Calculated properties

TaMoNi6 (space group Pmm2, no. 25); r2SCAN; absorption cross section per unit volume of a small sphere in water from 400 to 700 nm: 8.0 μm²/μm³; absorption cross section per unit volume of a small sphere in water from 700 to 1350 nm: 3.0 μm²/μm³
Ta2Rh5Ga (space group Pbam, no. 55); r2SCAN; absorption cross section per unit volume of a small sphere in water from 400 to 700 nm: 6.4 μm²/μm³; absorption cross section per unit volume of a small sphere in water from 700 to 1350 nm: 2.9 μm²/μm³
Rh3Zn2Sn (space group P-3m1, no. 164); r2SCAN; absorption cross section per unit volume of a small sphere in water from 400 to 700 nm: 17 μm²/μm³; absorption cross section per unit volume of a small sphere in water from 700 to 1350 nm: 6.2 μm²/μm³
YPt2Zn2 (space group I4/mmm, no. 139); r2SCAN; absorption cross section per unit volume of a small sphere in water from 400 to 700 nm: 22 μm²/μm³; absorption cross section per unit volume of a small sphere in water from 700 to 1350 nm: 4.7 μm²/μm³